Within r2SCAN+U ΔSCF, scaled to measurement, Li8Sr3Ca3CuP3N12 [P21] is found to have an estimated lowest 4f→5d absorption energy of Ce³⁺ of 1.71 eV.